1. Li2CrO3 in C2/c, #15: GGA-PBE cell volume (Z = 4) 244.4 Å³
2. In2Ga2SbAs3 in Cm: HSE06 hybrid DFT cell volume V 433.2 Å³, number of formula units Z 2, volume per atom 27.08 Å³
3. V4In3 in P6/mmm, #191: MACE-MPA-0 (machine-learned potential) (remark: not the ground state) unit-cell volume 129.0 Å³, number of atoms in the cell 7, volume per atom 18.43 Å³
4. Al8NP7 in P-4m2, #115: GGA-PBEsol volume of the unit cell (16 atoms) 301.3 Å³